Calculated properties

compound, space group, system, theory, result
L21 YPd2Sn, -, -, r²SCAN, centre wavenumber of the strongest Raman band 53 1/cm
corundum-structured Al2O3(01−12) covered by Cu(111), -, -, r2SCAN+rVV10, interfacial distance 2.10 Å
Fr3InSb2, Ibam, -, r2SCAN+rVV10, formation energy relative to the convex hull 0.0 meV/atom; ρ 5.91 g/cm^3; formation enthalpy with spin-orbit coupling -0.556 eV atom⁻¹
FrNi(CO3)2, R-3, -, HSE, computed bandgap Eg for a single spin orientation 5.44 eV
BiZnO2F, P4mm, -, r2SCAN+SOC, "intrinsic charge-carrier density (ni, 900 K) 2.9e+16 cm⁻³"
La2Ni3OsSi4, P-4m2, -, r²SCAN, DOS(EF) 0.37 per eV per atom
MnSn2(BO3)2, C2/m, -, r2SCAN+U+rVV10, number of electrons in occupied 2p states per B atom 1.0; barycentre of the filled part of the B 2p band referenced to the valence band edge Ev -5.85 eV; number of electrons in occupied 2p states per O atom 5.0; barycentre of the filled part of the O 2p band referenced to the valence band edge Ev -4.20 eV
BaRh2GaP, I4mm, -, HSE, computed electronic band gap 0.00 eV
TbPt2Ge2, P4/nmm, -, r²SCAN, interband ε2 at 3 eV 10; interband ε2 at 5 eV 8.0
Zr3Nb3Ru10B4, Amm2, -, r²SCAN, nearest-neighbour bond length d(Ru–B) 2.21 Å; nearest-neighbour bond length d(Nb–Ru) 2.65 Å; nearest-neighbour bond length d(Nb–B) 2.68 Å; nearest-neighbour bond length d(Zr–B) 2.71 Å
ScNb2Rh9, P4/mmm, -, r²SCAN, magnitude of e²qQ/h at the Nb site 3.45 MHz; position of the highest-frequency peak in the niobium NQR spectrum 0.575 MHz
Ge13C, I-4m2, +1% (001) biaxial strain, GGA-PBEsol, lowest optical phonon frequency at Γ (imaginary shown as negative) 47.96 1/cm
Rh2ZnSn4, R-3m, "(10-11) surface, film thickness 7.4 Å", PET-OMat-S (machine-learned potential), γ_surf 0.67 J/m²
Sc3Cu3GeSi2, P-62m, -, r²SCAN, "ħω_p (intraband, unscreened) 2.16 eV; lowest of the three principal unscreened plasma energies 1.73 eV; lowest plasmon excitation energy 16.02 eV; αs (opaque sample) 49 %; luminous transmittance of a 10 nm thick film 24 %; energy width ΔE of the hyperbolic window 0.00 eV"
TiOsP, P-62m, -, r²SCAN, real part ε1 of the complex permittivity for 633 nm light 8.9; ε″(633 nm) 24
Sr2La2CuMnO8, C2/m, -, r2SCAN+U, nearest-neighbour bond length d(Mn–O) 1.85 Å; nearest-neighbour bond length d(Cu–O) 1.89 Å; nearest-neighbour bond length d(La–O) 2.29 Å; nearest-neighbour bond length d(Sr–O) 2.59 Å
CaTiSiO5, C2/c, at 300 K, r²SCAN, phonon frequency at 50% of cumulative κ_lat (grain size 100 nm) 149 1/cm; phonon frequency at 90% of cumulative κ_lat (grain size 100 nm) 496 1/cm
Ba2VN3, Cmce, -, r²SCAN, centre wavenumber of the strongest Raman band 813 1/cm; percent area of the most intense Raman band 19; Raman efficiency of the strongest peak 850 ×10⁻⁹ per cm per sr; sum of the scattering efficiencies of all Raman lines 4600 ×10⁻⁹ per cm per sr; average electronic dielectric constant 6.43
LaAlSi, P-6m2, -, r²SCAN, interband ε2 at 3 eV 13; interband ε2 at 5 eV 7.0
CoNbF6, R-3, -, r2SCAN+U+rVV10, shear elastic modulus 21 GPa; Young's modulus 52 GPa
ZnInAsTe, Pmn21, -, "the study of doping limits (r2SCAN, against HSE06's band edges)", depth of the n-type pinning level below the bottom of the conduction band -0.061 eV
SmMnSbO, P4/nmm, evaluated at temperature T = 600 K, r²SCAN, lattice contribution to the thermal conductivity parallel to a 3.5 W/(m K); lattice thermal conductivity κl in the b direction 3.5 W/(m K); phonon thermal conductivity parallel to c 1.4 W/(m K)
YPb3, Pm-3m, -, LDA, DOS within ~0.4 eV of EF 0.525 states/eV per atom
Fe2IrAl3, P4/mmm, "(101) surface, film thickness 11.0 Å", GGA-PBEsol, computed electronic band gap 0.00 eV
NiVF6, R-3, -, HSE, computed electronic band gap 3.31 eV
Y4Pt3Cu, Pmm2, -, r²SCAN, mean Y Bader volume 15.7 Å³; mean Pt Bader volume 30.0 Å³; mean Cu Bader volume 23.6 Å³
C19H20INO3, P1, -, r2SCAN+rVV10, electron effective mass mn* (density of states) 4.2 m0; 300 K effective density of conduction-band states NC 2.1e+20 cm⁻³; energy separation between the two lowest conduction bands 1.11 eV; mh* 1.8 m0; density-of-states mass md* for holes 4.7 m0; NV (300 K) 2.5e+20 cm⁻³
Rh6BSb2, C2/m, -, r²SCAN, ρ 11.1 g/cm^3
zinc-blende indium monophosphide, -, "migration of the sulfur interstitial, charge state 0", RPA+ on r2SCAN's orbitals, E_mig for diffusion in three dimensions 0.99 eV
HfPbSi2CGe3, Cm, -, LDA, DOS within ~0.2 eV of EF 0.186 states/eV per atom
AgMnCl3, R-3, -, r2SCAN+U shifted to the HSE06 gap, index of refraction at 589 nm for light polarized perpendicular to the c-axis 1.93; index of refraction for c-polarized light (589 nm) 1.92
Na3Ag2IrO6, C2/m, -, r²SCAN, average volume per atom 12.5 Å³/atom